Simulation summary

r2SCAN+rVV10 run on La5Ge2Sb2 in Cmce finished: spin contribution to the total magnetic moment with SOC = 0.70 μB per formula unit
EAM (force field) run on Pd4PtAg4 in I4/mmm, +1% uniaxial deformation along [001] finished: softest optical mode frequency at q = 0 (negative if unstable) = 89.90 cm⁻¹
r2SCAN+rVV10 run on amorphous GaSbTe (atomic ratio Ga:Sb:Te = 23:7:70) (remark: a learned potential made the glass; this method failed its lab check; its conductivities tend to be low) finished: Allen–Feldman (AF) thermal conductivity at room temperature = 0.134 W/(m·K), α(300 K) = 0.114 mm²/s
DFT (r2SCAN) run on MgGa2HfO6 in R3 finished: 11 component of the elastic stiffness tensor in Voigt notation = 337 GPa, 12 component of the elastic stiffness tensor in Voigt notation = 163 GPa, 13 component of the elastic stiffness tensor in Voigt notation = 109 GPa, 33 component of the elastic stiffness tensor in Voigt notation = 279 GPa, 44 component of the elastic stiffness tensor in Voigt notation = 75.6 GPa, 14 component of the elastic stiffness tensor in Voigt notation = 19.2 GPa